Calculations on GaNiMg14 (space group Amm2) with r²SCAN yield a colour CIELAB (L*) of 94, a colour CIELAB (a*) of 0.00, a colour CIELAB (b*) of -1 and a colour CIELAB (C*) of 1.
Calculations on AgI2Br4 (space group P1) with r2SCAN+rVV10 yield a colour CIELAB (L*) of 60, a colour CIELAB (a*) of 1, a colour CIELAB (b*) of 2 and a colour CIELAB (C*) of 2.
Calculations on In4Sr2Ba3 (space group P-3m1) with r²SCAN yield a colour CIELAB (L*) of 81, a colour CIELAB (a*) of -2, a colour CIELAB (b*) of 7 and a colour CIELAB (C*) of 7.
Calculations on PtCu2Zn3 (space group P-3m1) with r²SCAN yield a colour CIELAB (L*) of 89, a colour CIELAB (a*) of 4, a colour CIELAB (b*) of 27 and a colour CIELAB (C*) of 27.
With r2SCAN+rVV10, we obtain for Y3SbAs2 (space group P-3m1) a colour CIELAB (L*) of 69, a colour CIELAB (a*) of -1, a colour CIELAB (b*) of 3 and a colour CIELAB (C*) of 3.
Calculations on rock salt YbS with r²SCAN yield a colour CIELAB (L*) of 49, a colour CIELAB (a*) of 7, a colour CIELAB (b*) of 8 and a colour CIELAB (C*) of 10.
Calculations on V2Ti (space group P6_3/mmc) with r²SCAN yield a colour CIELAB (L*) of 83, a colour CIELAB (a*) of -1, a colour CIELAB (b*) of 4 and a colour CIELAB (C*) of 4.
Calculations on Zn2RhGe2 (space group C2/m) with r²SCAN yield a colour CIELAB (L*) of 82, a colour CIELAB (a*) of 1, a colour CIELAB (b*) of 3 and a colour CIELAB (C*) of 3.
Calculations on Ga9Fe2Ba (space group P6/mmm) with r²SCAN yield a colour CIELAB (L*) of 83, a colour CIELAB (a*) of -1, a colour CIELAB (b*) of 3 and a colour CIELAB (C*) of 3.
Calculations on Au2RhSc3 (space group P4/mmm) with r²SCAN yield a colour CIELAB (L*) of 67, a colour CIELAB (a*) of 10, a colour CIELAB (b*) of 13 and a colour CIELAB (C*) of 17.
With r²SCAN, we obtain for Pd2ScSi3 (space group C2/m) a colour CIELAB (L*) of 75, a colour CIELAB (a*) of 1, a colour CIELAB (b*) of 3 and a colour CIELAB (C*) of 3.
Calculations on BaPdZn (space group P63/mmc) with r²SCAN yield a colour CIELAB (L*) of 78, a colour CIELAB (a*) of -1, a colour CIELAB (b*) of 8 and a colour CIELAB (C*) of 8.
With r²SCAN, we obtain for AuAgMg2Ba (space group I4mm) a colour CIELAB (L*) of 87, a colour CIELAB (a*) of 1, a colour CIELAB (b*) of -1 and a colour CIELAB (C*) of 1.
With r²SCAN, we obtain for Al3Au4CuY2 (space group P-4m2) a colour CIELAB (L*) of 80, a colour CIELAB (a*) of 3, a colour CIELAB (b*) of 20 and a colour CIELAB (C*) of 21.
Calculations on Pd8CuZn2 (space group C2/m) with r²SCAN yield a colour CIELAB (L*) of 83, a colour CIELAB (a*) of 0.00, a colour CIELAB (b*) of 5 and a colour CIELAB (C*) of 5.
Calculations on GaZnNi4 (space group C2/m) with r²SCAN yield a colour CIELAB (L*) of 78, a colour CIELAB (a*) of 3, a colour CIELAB (b*) of 7 and a colour CIELAB (C*) of 8.
Calculations on SmRh2Si2 (space group I4/mmm) with r²SCAN yield a colour CIELAB (L*) of 78, a colour CIELAB (a*) of -4, a colour CIELAB (b*) of 15 and a colour CIELAB (C*) of 15.
With r²SCAN, we obtain for InAg6Mg (space group Amm2) a colour CIELAB (L*) of 92, a colour CIELAB (a*) of 2, a colour CIELAB (b*) of 4 and a colour CIELAB (C*) of 4.
Calculations on Bi2AuO5 (space group P4/ncc) with r²SCAN yield a colour CIELAB (L*) of 53, a colour CIELAB (a*) of 1, a colour CIELAB (b*) of 0.00 and a colour CIELAB (C*) of 1.
With r²SCAN, we obtain for SnInTi4 (space group C2/m) a colour CIELAB (L*) of 78, a colour CIELAB (a*) of -1, a colour CIELAB (b*) of 2 and a colour CIELAB (C*) of 2.
With r²SCAN, we obtain for Au2RhLa (space group C2/c) a colour CIELAB (L*) of 75, a colour CIELAB (a*) of -2, a colour CIELAB (b*) of 1 and a colour CIELAB (C*) of 2.
Calculations on Ir3La3Sb4 (space group I-43d) with r²SCAN yield a colour CIELAB (L*) of 69, a colour CIELAB (a*) of -6, a colour CIELAB (b*) of -1 and a colour CIELAB (C*) of 6.
With r²SCAN, we obtain for SnRhNiTi (space group F-43m) a colour CIELAB (L*) of 75, a colour CIELAB (a*) of 4, a colour CIELAB (b*) of -1 and a colour CIELAB (C*) of 4.
With r²SCAN, we obtain for Mo12P7 (space group P-6) a colour CIELAB (L*) of 81, a colour CIELAB (a*) of 0.00, a colour CIELAB (b*) of 2 and a colour CIELAB (C*) of 2.
Calculations on In3SeS3 (space group I-43m) with r²SCAN yield a colour CIELAB (L*) of 56, a colour CIELAB (a*) of -3, a colour CIELAB (b*) of -10 and a colour CIELAB (C*) of 11.
With r²SCAN, we obtain for Zr10Si3Sb3 (space group P-62m) a colour CIELAB (L*) of 75, a colour CIELAB (a*) of 1, a colour CIELAB (b*) of 0.00 and a colour CIELAB (C*) of 1.
Calculations on MnNiCuZn (space group F-43m) with r²SCAN yield a colour CIELAB (L*) of 77, a colour CIELAB (a*) of 0.00, a colour CIELAB (b*) of 2 and a colour CIELAB (C*) of 2.
Calculations on SrPdGeSi2 (space group I4mm) with r²SCAN yield a colour CIELAB (L*) of 74, a colour CIELAB (a*) of 1, a colour CIELAB (b*) of -4 and a colour CIELAB (C*) of 4.
With r2SCAN+rVV10, we obtain for Ba3Pd2Sb3 (space group Cmcm) a colour CIELAB (L*) of 63, a colour CIELAB (a*) of 1, a colour CIELAB (b*) of -6 and a colour CIELAB (C*) of 6.
Calculations on Sc3As (space group Pnma) with r²SCAN yield a colour CIELAB (L*) of 72, a colour CIELAB (a*) of 3, a colour CIELAB (b*) of 10 and a colour CIELAB (C*) of 10.
Calculations on Pd2MgSb2 (space group Pmmn) with r²SCAN yield a colour CIELAB (L*) of 77, a colour CIELAB (a*) of 1, a colour CIELAB (b*) of 6 and a colour CIELAB (C*) of 6.
Calculations on RhCu5Au2 (space group I4/mmm) with r²SCAN yield a colour CIELAB (L*) of 85, a colour CIELAB (a*) of 1, a colour CIELAB (b*) of 6 and a colour CIELAB (C*) of 6.